Compound & Symmetry & System & Functional & Remark & Result \\
\hline
TiNb2Mo3 & Amm2 & (010) surface, 9.1 Å film & r²SCAN & - & surface energy 2.5 J/m2 \\
perovskite lanthanum indium oxide & - & O 1s level, reference: IrO2, in space group 136 & r²SCAN & - & binding energy from the valence band top 527.62 eV; binding energy shift -2.38 eV; initial state part of the shift -3.68 eV; screening part of the shift 1.30 eV \\
rhombohedral La6CoIn2C & R-3, No. 148 & - & r²SCAN & - & mean interband ε2 from 800 to 2500 nm 34 \\
orthorhombic zirconium pyroarsenate (ZrAs2O7) & Pnnm, No. 58 & - & r²SCAN & - & nearest neighbours (As–O) 1.65 Å; nearest neighbours (Zr–O) 2.06 Å \\
SrB4S7 & Pmn21 & at 300 K & r²SCAN & - & frequency below which heat is carried (50%) 70 cm-1; frequency below which heat is carried (90%) 320 cm-1 \\
KMo2O2(PO4)(P2O7) & C2/c & - & r2SCAN+U & - & formation energy -2.3 eV/atom \\
monoclinic ZnSb2F8 & C2/m, No. 12 & - & r²SCAN & - & bulk modulus 35 GPa \\
tetragonal Li5PS & P4/mmm, No. 123 & +0.8% uniaxial strain parallel to [001] & DSH & - & theoretical smallest direct gap 3.418 eV \\
rhombohedral Ba4RuO6 & R-3c, No. 167 & - & r²SCAN & - & largest atomic moment 1.17 μB; magnetisation 0.00 T; lead of parallel spins over the best other order -3 meV per magnetic atom \\
cubic yttrium sesquioxide & Ia-3, No. 206 & Ca_Y–Va_Y center & HSE & - & binding energy (positive if they attract) (Ca_Y(-1) + v_Y(-2) → Ca_Y–v_Y(-3)) -0.27 eV \\
Ca2Cu2Al3 & C2/m & - & r²SCAN & - & field gradient Vzz (Ca) -2.59 ×10²¹ V/m²; field gradient's asymmetry (Ca) 0.81; quadrupole coupling size (Ca) 2.56 MHz; highest NQR line (Ca) 0.509 MHz; field gradient Vzz (Cu) 1.53 ×10²¹ V/m²; field gradient's asymmetry (Cu) 0.73 \\
tetragonal Ag2MgSiS4 & I-4, No. 82 & Ni_Mg, in the growth limit that most favours this defect & r2SCAN with HSE06 band edges & further charges may be stable & formation energy with Fermi level in mid gap 0.23 eV \\
monoclinic W2SnS3Se3 & Cm, No. 8 & under biaxial strain of +0.8% in the (001) plane & r2SCAN+D3(BJ) & - & lattice constant a 18.11 Å; lattice constant b 3.376 Å; lattice constant c 6.600 Å; density 7.124 g/cm³; mean distance to the nearest neighbour 2.494 Å; shortest distance from S to its first shell of neighbours 2.449 Å \\
rhombohedral ThSc2 & R-3m, No. 166 & - & r²SCAN & - & mean Bader basin volume (Th) 42.3 Å³; mean Bader basin volume (Sc) 19.5 Å³ \\
SrP2O6 & P21/c & - & r²SCAN & - & nearest neighbours (P–O) 1.49 Å; nearest neighbours (Sr–O) 2.50 Å \\
trigonal K3USi2O8 & P-3m1, No. 164 & - & r2SCAN+U & - & distance to the next valence band of its spin 0.00 eV; distance to the valence top of the other spin 0.03 eV \\